DFT results

crystal	space group	method	remark	result
AgSbSe	C2/m, monoclinic	r2SCAN+rVV10	-	unit cell volume 301.3 Å³; number of atoms in the cell 12; volume per atom 25.11 Å³
La₅YO₉	P3m1, trigonal	AM05	-	conventional cell volume (Z = 1) 235.9 Å³; volume per atom 15.72 Å³
A15 Nb3Al	Pm-3n	PBEsol	-	conventional cell volume (8 atoms) 136.1 Å³
ErNi3Al9	R32	r2SCAN	-	unit-cell volume (hexagonal axes, Z = 6) 1230 Å³
Lu₂In₂GaN₅	R-3m, rhombohedral	AM05	-	unit-cell volume (hexagonal axes) 364.9 Å³; number of formula units Z 3
PdIrGe₂	Pmc2₁, orthorhombic	HSE06	-	volume of the conventional unit cell (Z = 2) 125.5 Å³
BaPbZr₂O₆	Amm2, orthorhombic	PBEsol	-	unit-cell volume 291.3 Å³; number of formula units Z 2
Al4Sb2AsP	P-42m	PBE	-	unit-cell volume 207.8 Å³; number of atoms in the cell 8
Sr₂Mn(PO₄)(P₂O₇)	P2₁/c, monoclinic	r2SCAN+U	-	volume of the conventional unit cell (Z = 4) 861.6 Å³; volume per atom 12.67 Å³
Na₄PdAuH₄	P4/mmm, tetragonal	r2SCAN	-	conventional cell volume (10 atoms) 149.8 Å³
Ba(SCN)2	C2/c	HSE06	-	volume of the conventional unit cell (28 atoms) 629.2 Å³; volume per atom 22.47 Å³
RbTmS2	R-3m	r2SCAN+rVV10	-	cell volume V (hexagonal axes, 12 atoms) 313.1 Å³
Sr5MgIn4	P4/mmm	PET-OMat-S (machine-learned potential)	doubtful: it relaxed to a cell whose proportions differ from the given one's by over 8%	unit cell volume 344.0 Å³; number of formula units Z 1
ordered In₀.₅Ga₀.₅Bi	R3m, rhombohedral	MACE-MPA-0 (machine-learned potential)	-	volume of the unit cell (hexagonal axes) 429.5 Å³; number of atoms in the cell 12; volume per atom 35.79 Å³
α-SnSe	-	rev-vdW-DF2	-	volume of the unit cell 218.0 Å³; number of atoms in the cell 8; volume per atom 27.25 Å³
HfTiN	P4/nmm, tetragonal	PBEsol	-	unit-cell volume 80.47 Å³; number of formula units Z 2; volume per atom 13.41 Å³